Calculated properties

Calculations on titanium cobalt boride (TiCoB₂) (space group P2₁/c) with r2SCAN meta-GGA yield an average Co-site bond length (7 nearest neighbors) of 2.236 Å.